Simulation summary

- monoclinic intermetallic Ni2Cu3Au2 [No. 12]: r²SCAN formation energy 0.03 eV atom⁻¹
- Sn2SSe3 [P-3m1]: r2SCAN+rVV10 formation energy -0.48 eV atom⁻¹